First-principles data

formula & symmetry & case & theory & result & experiment \\
\hline
hexagonal VB₂ & - & - & GGA-PBEsol & lowest optical phonon at the zone centre (negative if imaginary) 487.6 cm⁻¹; resistivity from phonons at 300 K (in the basal plane) 8.452 μΩ cm; resistivity from phonons at 300 K (along c) 6.316 μΩ cm; electron-phonon coupling constant λ 0.307; electrons' mean free path at 300 K 9.870 nm & resistivity = 23 μΩ cm (AlB2 type), resistivity = 13 μΩ cm \\
LaAl6 & Pm-3m & - & r²SCAN & lowest optical phonon at the zone centre (negative if imaginary) -75.22 cm⁻¹ & - \\
LuYO3 & P3m1 & on the lattice of LaYO3 & PET-OMAD-S (machine-learned potential) & lowest optical phonon at the zone centre (negative if imaginary) 106.0 cm⁻¹ & - \\
ScAuSn & P6₃/mmc & - & GGA-PBEsol & lowest optical phonon at the zone centre (negative if imaginary) -61.35 cm⁻¹ & - \\
TiMoHfC & P63mc & - & MACE-MPA-0 (machine-learned potential) & lowest optical phonon at the zone centre (negative if imaginary) -42.02 cm⁻¹ & - \\
AlTaC₂ & R-3m & - & PET-MAD-S 1.6 (machine-learned potential) & lowest optical phonon at the zone centre (negative if imaginary) 173.2 cm⁻¹ & - \\
NbTiMo & I4mm & - & r²SCAN & lowest optical phonon at the zone centre (negative if imaginary) 127.9 cm⁻¹ & - \\
wurtzite AlN & P63mc & -0.75% biaxial strain in the (0001) plane & GGA-PBEsol & lowest optical phonon at the zone centre (negative if imaginary) 232.3 cm⁻¹; mean lattice thermal conductivity at 300 K 324.8 W/(m K); lattice thermal conductivity across the c axis at 300 K 336.9 W/(m K); lattice thermal conductivity along the c axis at 300 K 300.7 W/(m K); mean lattice thermal conductivity at 300 K with a single isotope of each element 325.2 W/(m K) & unstrained AlN (P63mc): thermal conductivity = 170 W/(m K) (manufacturer's data), thermal conductivity = 180 W/(m K) (substrate ceramic), thermal conductivity = 260 W/(m K) (substrate ceramic) \\
Mg₃Sn₂S₂ & R-3m & - & GGA-PBEsol & lowest optical phonon at the zone centre (negative if imaginary) -72.64 cm⁻¹ & - \\
NaIn₂ & P6₃/mmc & - & PET-MAD-S 1.6 (machine-learned potential) & lowest optical phonon at the zone centre (negative if imaginary) 53.12 cm⁻¹ & - \\
NbMo₃N₄ & P-6m2 & - & GGA-PBEsol & lowest optical phonon at the zone centre (negative if imaginary) 132.4 cm⁻¹ & - \\
white tin (Sn) & - & +1.6% biaxial strain in the (001) plane & GGA-PBEsol & lowest optical phonon at the zone centre (negative if imaginary) 40.01 cm⁻¹; resistivity from phonons at 300 K (in the basal plane) 9.024 μΩ cm; resistivity from phonons at 300 K (along c) 12.94 μΩ cm; electron-phonon coupling constant λ 0.775; electrons' mean free path at 300 K 8.778 nm & unstrained Sn (I41/amd): electron–phonon coupling constant = 0.7 (crystalline state); unstrained Sn (tetragonal, I41/amd): resistivity = 9.9 μΩ cm (single crystal, in the basal plane, 293 K), resistivity = 13.3 μΩ cm (along c, 298 K) \\